Simulation summary

Sr$_{2}$O(CN$_{2}$) (space group R-3m), V$_\text{N}$, in the growth that favours it most by r²SCAN with HSE06 band edges (remark: further charges may be stable) => charge-state +1 formation energy (E$_{F}$ at the VB maximum) -2.29 eV, charge-state 0 formation energy (E$_{F}$ at the VB maximum) 1.57 eV, charge-state -1 formation energy (E$_{F}$ at the VB maximum) 5.98 eV, charge-state -2 formation energy (E$_{F}$ at the VB maximum) 10.95 eV, charge-state -3 formation energy (E$_{F}$ at the VB maximum) 15.75 eV
Lu$_{6}$Ge$_{4}$O$_{17}$ (space group P2/c), Ge$_\text{Lu}$, site 4g at 0.33 0.41 0.69, in the growth that favours it most by r²SCAN with HSE06 band edges (remark: further charges may be stable) => charge-state +1 formation energy (E$_{F}$ at the VB maximum) -1.33 eV, charge-state 0 formation energy (E$_{F}$ at the VB maximum) 2.47 eV, charge-state -1 formation energy (E$_{F}$ at the VB maximum) 5.75 eV
chalcopyrite AgInS$_{2}$, In$_\text{S}$, in the growth that favours it most by r²SCAN with HSE06 band edges (remark: further charges may be stable) => charge-state +3 formation energy (E$_{F}$ at the VB maximum) 1.31 eV, charge-state +2 formation energy (E$_{F}$ at the VB maximum) 1.55 eV, charge-state +1 formation energy (E$_{F}$ at the VB maximum) 1.86 eV, charge-state 0 formation energy (E$_{F}$ at the VB maximum) 2.98 eV, charge-state -1 formation energy (E$_{F}$ at the VB maximum) 4.58 eV
Ca$_{2}$MgO$_{3}$ (space group P-3m1), Cl$_\text{O}$, site 2d at 1/3 2/3 0.85, in the growth that favours it most by r²SCAN with HSE06 band edges (remark: further charges may be stable) => charge-state +1 formation energy (E$_{F}$ at the VB maximum) -2.14 eV, charge-state 0 formation energy (E$_{F}$ at the VB maximum) 3.55 eV
ordered Hg$_{0.25}$Cd$_{0.75}$Te (space group P-43m), V$_\text{Cd}$, in the growth that favours it most by r²SCAN+rVV10 with HSE06 band edges (remark: further charges may be stable) => charge-state +4 formation energy (E$_{F}$ at the VB maximum) 2.31 eV, charge-state +3 formation energy (E$_{F}$ at the VB maximum) 1.88 eV, charge-state +2 formation energy (E$_{F}$ at the VB maximum) 1.63 eV, charge-state 0 formation energy (E$_{F}$ at the VB maximum) 1.54 eV, charge-state -2 formation energy (E$_{F}$ at the VB maximum) 2.25 eV
8H-SiC, P$_\text{C}$, site 2b at 1/3 2/3 0.47, in the growth that favours it most by r²SCAN with HSE06 band edges => charge-state +1 formation energy (E$_{F}$ at the VB maximum) -0.10 eV
Al2SiO5 (space group Pnnm), Ti on Al's site, site 4e at 0 0 0.24, in the growth that favours it most by r²SCAN with HSE06 band edges => charge-state +1 formation energy (E$_{F}$ at the VB maximum) -3.20 eV, charge-state 0 formation energy (E$_{F}$ at the VB maximum) 0.75 eV, charge-state -1 formation energy (E$_{F}$ at the VB maximum) 6.76 eV, charge-state -2 formation energy (E$_{F}$ at the VB maximum) 14.12 eV
Mg$_{2}$SiO$_{4}$ (space group Fd-3m), Li$_\text{Mg}$, in the growth that favours it most by r²SCAN with HSE06 band edges (remark: further charges may be stable) => charge-state 0 formation energy (E$_{F}$ at the VB maximum) 1.53 eV, charge-state -1 formation energy (E$_{F}$ at the VB maximum) 3.40 eV
C$_{15}$H$_{12}$Br$_{2}$N$_{2}$O$_{3}$ (space group Cc), F$_\text{O}$, site 4a at 0.22 0.09 0.71, in equilibrium with the phases into which the crystal would decompose by r²SCAN+rVV10 with HSE06 band edges => charge-state 0 formation energy (E$_{F}$ at the VB maximum) 1.63 eV, charge-state -1 formation energy (E$_{F}$ at the VB maximum) 4.81 eV
Cu2MgSiTe3S (space group Cm, no. 8), Co incorporated on the Mg sublattice, growth conditions most conducive to defect formation by r²SCAN+rVV10 with HSE06 band edges => charge-state +1 formation energy (E$_{F}$ at the VB maximum) 1.47 eV, charge-state 0 formation energy (E$_{F}$ at the VB maximum) 1.16 eV, charge-state -1 formation energy (E$_{F}$ at the VB maximum) 2.15 eV, charge-state -2 formation energy (E$_{F}$ at the VB maximum) 4.34 eV, charge-state -3 formation energy (E$_{F}$ at the VB maximum) 6.57 eV
Ba$_{2}$WO$_{3}$F$_{4}$ (space group Cc), Cl$_\text{O}$, site 4a at 0.06 0.41 0.18, in the growth that favours it most by r²SCAN with HSE06 band edges => charge-state +1 formation energy (E$_{F}$ at the VB maximum) -2.38 eV, charge-state 0 formation energy (E$_{F}$ at the VB maximum) 1.37 eV, charge-state -1 formation energy (E$_{F}$ at the VB maximum) 6.28 eV
Ag$_{2}$ScInO$_{4}$ (space group P-3m1), V$_\text{In}$, in equilibrium with the phases into which the crystal would decompose by r²SCAN with HSE06 band edges (remark: further charges may be stable) => charge-state +1 formation energy (E$_{F}$ at the VB maximum) 6.17 eV, charge-state -2 formation energy (E$_{F}$ at the VB maximum) 6.74 eV, charge-state -3 formation energy (E$_{F}$ at the VB maximum) 8.04 eV
Cu$_{2}$SiSeS$_{2}$ (space group Imm2), V$_\text{Se}$, in the growth that favours it most by r²SCAN with HSE06 band edges (remark: further charges may be stable) => charge-state -1 formation energy (E$_{F}$ at the VB maximum) 3.31 eV, charge-state -2 formation energy (E$_{F}$ at the VB maximum) 3.63 eV
TlGeS$_{2}$ (space group Pnma), Br$_\text{S}$, site 4c at 0.01 0.25 0.92, in the growth that favours it most by r²SCAN+rVV10 with HSE06 band edges => charge-state +1 formation energy (E$_{F}$ at the VB maximum) -0.50 eV, charge-state -1 formation energy (E$_{F}$ at the VB maximum) 1.97 eV
Sr$_{2}$Ti$_{3}$O$_{8}$ (space group C2/m), Cr$_\text{Ti}$, site 4h at 0 0.27 0.5, in the growth that favours it most by r²SCAN with HSE06 band edges => charge-state +2 formation energy (E$_{F}$ at the VB maximum) -3.01 eV, charge-state +1 formation energy (E$_{F}$ at the VB maximum) -1.50 eV, charge-state 0 formation energy (E$_{F}$ at the VB maximum) 0.49 eV, charge-state -1 formation energy (E$_{F}$ at the VB maximum) 2.82 eV
BaGeSiS$_{4}$ (space group P2$_{1}$/m), Si$_\text{Ge}$, in the growth that favours it most by r²SCAN+rVV10 with HSE06 band edges (remark: further charges may be stable) => charge-state +2 formation energy (E$_{F}$ at the VB maximum) -0.69 eV, charge-state 0 formation energy (E$_{F}$ at the VB maximum) 1.41 eV